With r²SCAN+rVV10, we obtain for the (112) surface of Zr2CuSi2 [C2/m] an E_vac − E_F of 4.37 eV.
With r²SCAN+SOC, we obtain for the (11-20) Ta3MoGa2C2 surface [P3m1, trigonal] (7.7 Å film) an E_vac − E_F of 3.99 eV.
With r²SCAN, we obtain for the (100) surface of MnFe3B4 [Pm] (ending in FeB over FeB and FeB) an E_vac − E_F of 4.54 eV.
With r²SCAN, we obtain for the (100) MgZrZnIn surface [Pmmm, orthorhombic] (outermost layer MgZr, subsurface ZnIn) an E_vac − E_F of 4.06 eV.
Calculations on the (001) Hf2Ni3Cu4 surface [C2/m, monoclinic] (6.0 Å film) with r²SCAN+rVV10 yield an E_vac − E_F of 4.90 eV.
Calculations on the (100) Ti2NbV surface [Imm2, orthorhombic] with r²SCAN yield an E_vac − E_F of 4.43 eV.
With r²SCAN, we obtain for the (211) Ca3Ir4Si4 surface [I-43m, cubic] (outermost layer Si, subsurface 2 Si) an E_vac − E_F of 3.90 eV.
Calculations on the (10-11) GdV6Sn6 surface [P6/mmm, hexagonal] with r²SCAN yield an E_vac − E_F of 4.44 eV.
Calculations on the (101) Y3Ir2 surface [I4/mcm, tetragonal] (outermost layer Ir, subsurface Y) with r²SCAN yield an E_vac − E_F of 3.00 eV.
Calculations on the (0001) CaZnSn surface [P63/mmc, hexagonal] (outermost layer ZnSn, subsurface Ca) with r²SCAN yield an E_vac − E_F of 4.75 eV.
With r²SCAN, we obtain for the (110) SrIrSi2 surface [Cmcm, orthorhombic] (outermost layer Sr, subsurface Si) an E_vac − E_F of 2.54 eV.
Calculations on the (311) surface of NiSi2 [Fm-3m] (no spin) with r²SCAN yield an E_vac − E_F of 4.98 eV. Experimentally, NiSi2 (Fm-3m) has a work function of 5.03 eV.
Calculations on the (100) RbNa2NiO2 surface [I4/mmm, tetragonal] (4.6 Å film) with PBEsol yield an E_vac − E_F of 1.81 eV.
Calculations on the (010) YNbN2 surface [Pnma, orthorhombic] (8.1 Å film) with HSE06 yield an E_vac − E_F of 3.35 eV.
Calculations on the (0001) surface of Mn6Ge2B [P-62m] (ending in Mn3Ge2 over Mn3B) with r²SCAN yield an E_vac − E_F of 4.27 eV.
Calculations on the (331) L21 Ni2HfAl surface (no spin) with PBEsol yield an E_vac − E_F of 4.33 eV.
Calculations on the (103) CaCo2P2 surface [I4/mmm, tetragonal] (no spin) with r²SCAN+rVV10 yield an E_vac − E_F of 3.77 eV.
Calculations on the (001) FeAl2 surface [Fddd, orthorhombic] (outermost layer FeAl2, subsurface FeAl2) with r²SCAN yield an E_vac − E_F of 4.43 eV.
Calculations on the (10-12) GeV2S4 surface [P-3m1, trigonal] with r²SCAN yield an E_vac − E_F of 5.25 eV.
With r²SCAN+D4, we obtain for the (001) Y2Hg9Ge4F24 surface [P-1, triclinic] an E_vac − E_F of 4.68 eV.
With r²SCAN, we obtain for the (120) surface of Nb3GaSi [Cmmm] an E_vac − E_F of 4.26 eV.
With HSE06, we obtain for the (10-10) Mg3PdGa2Al3 surface [P-62m, hexagonal] (17.8 Å film) an E_vac − E_F of 4.03 eV.
With r²SCAN, we obtain for the (210) D03 Ta3W surface [Fm-3m, cubic] an E_vac − E_F of 4.11 eV.
Calculations on the (100) V3Al2C surface [P4132, cubic] (outermost layer a half layer of VC, subsurface Al) with r²SCAN yield an E_vac − E_F of 4.11 eV.
With r²SCAN, we obtain for the (103) CaAu2Si2 surface [I4/mmm, tetragonal] (outermost layer Au, subsurface Si) an E_vac − E_F of 4.22 eV.
With r²SCAN, we obtain for the (103) ZrFeIr surface [Imma, orthorhombic] an E_vac − E_F of 4.05 eV.
Calculations on the (010) TiTaW2 surface [Imm2, orthorhombic] (9.0 Å film) with HSE06 yield an E_vac − E_F of 4.89 eV.
Calculations on the (112) TiMn2Al5 surface [I4/mmm, tetragonal] with r²SCAN yield an E_vac − E_F of 4.18 eV.
Calculations on the (111) Hf3Zn3N surface [Fd-3m, cubic] (outermost layer N (out of Zn3N), subsurface Zn) with r²SCAN yield an E_vac − E_F of 4.04 eV.
With HSE06, we obtain for the (100) surface of Pt2Ni5 [C2/m] (11.9 Å film) an E_vac − E_F of 4.73 eV.
With r²SCAN, we obtain for the (102) Sc2RhAl surface [P4/mmm, tetragonal] an E_vac − E_F of 3.75 eV.
Calculations on the (20-23) surface of WB3 [P63/mmc] with r²SCAN yield an E_vac − E_F of 5.77 eV.